At the r2SCAN meta-GGA level, MgGaGe (R-3m) shows an average interband ε₂ between 800 and 2500 nm of 30.

At the r2SCAN meta-GGA level, HfZrMoTiO8 (P222) (+0.8% uniaxial strain along [010]) shows a highest spin moment of any atom of 1.193 Bohr magnetons, a strain energy of 0.595 meV/atom and a uniaxial stress (tension positive) of 2.196 GPa.

At the r2SCAN meta-GGA level, Zr2C (Pnma, No. 62) shows an Im ε_inter at ħω = 3 eV of 11 and an Im ε_inter at ħω = 5 eV of 9.7.

According to HSE06 hybrid DFT, an In dopant on a Sn site paired with the Sn vacancy in alpha-SnO has a metastable (-/2-) defect level above the top of the valence band of 0.33 eV, a metastable (-/2-) defect level below the bottom of the conduction band of 0.28 eV, a metastable (2-/3-) defect level above the top of the valence band of 0.23 eV and a metastable (2-/3-) defect level below the bottom of the conduction band of 0.39 eV.

According to r2SCAN+U, the (100) surface of Lu7BiMo4O24 (C2) has a specific surface energy of 1.06 J/m^2.

At the r2SCAN+rVV10 and r2SCAN level, InSbS (Cm, No. 8) shows a Froehlich coupling parameter of the electron polaron of 0.398, an electron polaron stabilization energy of 9.9 meV, an e⁻ polaron eff. mass of 0.24 m_0, a hole Fröhlich coupling constant of 0.689, a binding energy of the hole polaron of 17 meV and a polaron-renormalized hole effective mass of 0.60 m_0.

According to r2SCAN meta-GGA, Al2SnO4F2 (Pnma) (at 600 K) has a κ_ph ∥ a of 4.1 W m-1 K-1, a lattice thermal conductivity along the b axis of 4.7 W m-1 K-1 and a κ_L,c of 3.9 W m-1 K-1.

According to r2SCAN meta-GGA, Fe3Pb (P63/mmc, No. 194) has an average volume per atom of 15.3 Å³/atom.

At the QSGW with the vertex level, chalcopyrite MgGeAs2 shows a fundamental gap from vertex-corrected quasiparticle self-consistent GW of 1.86 eV and a vertex-corrected QSGW direct band gap of 1.86 eV.

According to TM, Ba2SrAl2SnO9 (P-3m1, No. 164) has a density of states N(E) averaged over approximately E_F ± 0.4 eV of 0.707 states/eV per atom.

At the r2SCAN meta-GGA level, CaTaAsO6 (P-31c, No. 163) (T = 600 K) shows an upper cut-off frequency enclosing 50% of the integrated spectral thermal conductivity κ(ω) for 100 nm grains of 72 cm-1 and an upper cut-off frequency enclosing 90% of the integrated spectral thermal conductivity κ(ω) for 100 nm grains of 213 cm-1.

At the r2SCAN with HSE06 band edges level, an ErS contact on AlGaN2(0001) (remark: this method failed its lab check; 4f levels left out) shows an n-SBH of 0.83 eV and a p-SBH of 3.35 eV.

According to r2SCAN meta-GGA, CuCd4Se5 (I-4m2, No. 119) has an average volume per atom of 27.0 Å³/atom.

At the r2SCAN meta-GGA level, V2CrFe (P4/mmm, No. 123) shows a V_zz at the V nucleus of 0.67 ×10²¹ V/m², a (V_xx − V_yy)/V_zz at the V site of 0.43, a magnitude of C_Q(V) of 0.842 MHz, a highest ν_NQR(V) of 0.177 MHz, a V_zz at the Cr nucleus of -2.61 ×10²¹ V/m² and a (V_xx − V_yy)/V_zz at the Cr site of 0.00.

At the r2SCAN with HSE06 band edges level, a Zn dopant on a Sc site in FrSc(SeO4)2 (P-3, No. 147) (remark: further charges may be stable) shows a zero-phonon line energy E_ZPL for capture of an electron by the defect with charge 0 of 4.32 eV, a lattice reorganization energy λ (e⁻ capture, initial q = 0) of 1.57 eV, a mean phonon energy ħω for electron capture at q = 0 of 53 meV, a HR factor S, lower limit (e⁻ capture, charge state 0) of 29.4, a configuration-coordinate crossing-point barrier for electron capture by the 0 charge state of 1.20 eV and a vertical emission energy for radiative electron capture by the 0 state of 2.75 eV.

According to r2SCAN meta-GGA, interstitial S diffusion in BN (hexagonal, neutral charge state) (remark: this method missed its lab check) has a migration barrier in the (0 0 1) plane of 0.11 eV.

At the r2SCAN meta-GGA level, Fr2NaTlF6 (Fm-3m) shows a mean Fr Bader volume of 35.6 Å^3, a mean Na Bader volume of 8.6 Å^3, a mean Tl Bader volume of 14.6 Å^3 and a mean F Bader volume of 15.7 Å^3.

According to r2SCAN meta-GGA, ScIn2S4 (Imma, No. 74) has a C11 of 81.9 GPa, a C12 of 43.9 GPa, a C13 of 49.6 GPa, a C22 of 89.4 GPa, a C23 of 62.6 GPa and a C33 of 87.1 GPa.

According to r2SCAN+rVV10 with HSE06 band edges, the I4/mmm WSi2(001)/Fm-3m GeTe(100) interface (remark: this method failed a lab check: a barrier's change between two metals on one substrate) has an n-SBH of 0.33 eV and a p-SBH of -0.04 eV.

At the r2SCAN meta-GGA level, Zr2Al3 (Fdd2, No. 43) shows a bulk modulus of 115 GPa.

According to HISS, KMgAs (P4/nmm) has a computed electronic band gap at the HISS level of 2.29 eV and a computed E_g^dir − E_g (HISS) of 0.03 eV.

According to r2SCAN meta-GGA, Sc3MgRh (C2/m, No. 12) has a scandium 3d occupation number per atom of 1.9, a scandium 3d band centre (filled states only, Fermi level at zero) of -1.55 eV, a rhodium 4d occupation number per atom of 8.4 and a rhodium 4d band centre (filled states only, Fermi level at zero) of -2.93 eV.

According to r2SCAN meta-GGA, GdGa6 (P4/nbm, No. 125) has a net magnetic moment μ of 0.00 μ_B/atom.

According to MACE-MPA-0 (machine-learned potential), ZrNi2Cu (P4/mmm, No. 123) has a lowest zone-center optical phonon frequency (negative if imaginary) of 126.6 cm-1.

According to r2SCAN+rVV10, InPSe2S2 (P1, No. 1) (T = 300 K) has an upper cut-off frequency enclosing 50% of the integrated spectral thermal conductivity κ(ω) for 100 nm grains of 39 cm-1 and an upper cut-off frequency enclosing 90% of the integrated spectral thermal conductivity κ(ω) for 100 nm grains of 60 cm-1.

According to r2SCAN meta-GGA, YScIrO6 (P-31c, No. 163) (T = 300 K) has a phonon thermal conductivity (κ_ph) of 6.9 W m-1 K-1, a monoisotopic lattice thermal conductivity of 6.9 W m-1 K-1, a lattice thermal conductivity of a polycrystal with 100 nm grains of 4.4 W m-1 K-1, a lattice thermal diffusivity of 2.8 mm²/s, a C_V/V of 2.49 MJ/(m³ K) and an anharmonic phonon linewidth as a percentage of phonon frequency (weighted by heat capacity) of 1.5.

At the r2SCAN meta-GGA level, V4W3Cr2 (C2/m, No. 12) shows a V 3d partial density of states at the Fermi level per eV per V atom of 0.86, a W 5d partial density of states at the Fermi level per eV per W atom of 0.36 and a Cr 3d partial density of states at the Fermi level per eV per Cr atom of 0.49.

At the optPBE-vdW level, CdV2O4 (Cmcm, No. 63) (remark: not the ground state) shows a net magnetic moment μ of 0.15 μ_B/atom.

At the r2SCAN shifted to the HSE06 gap level, Sr2Ti6O11N2 (Cm, No. 8) shows a direct-transition absorption onset at α = 1 × 10⁴ cm⁻¹ of 3.57 eV, a computed absorption onset relative to the band gap of 0.46 eV, a direct-transition absorption onset at α = 10 × 10⁴ cm⁻¹ of 3.83 eV, an α at 589 nm (direct transitions only) of 0.00 per μm and a theoretical maximum power conversion efficiency of a 0.5 μm thick solar cell from direct absorption of 0.9 %.

According to r2SCAN+rVV10, amorphous In19.2Hf9.2Zn5.4Sn4.6O61.7 (remark: a learned potential made the glass) has a minimum thermal conductivity κ_min at 300 K from the Cahill model of 0.85 W m-1 K-1, a Cahill-Pohl minimum thermal conductivity at high temperature of 0.94 W m-1 K-1, a longitudinal wave velocity of 4.70 km/s and a transverse acoustic velocity of 2.30 km/s.

At the r2SCAN+U+rVV10 level, NaTl2VCl6 (C2/m, No. 12) shows a mean local plus induced spin moment per V atom of 2 Bohr magnetons.

According to r2SCAN+rVV10, Ba2MgAsP (Cmc21, No. 36) has a band gap pressure coefficient of -27.2 meV/GPa, a computed V(dE_g/dV) of 1.09 eV and a bulk modulus of elasticity of 40.1 GPa.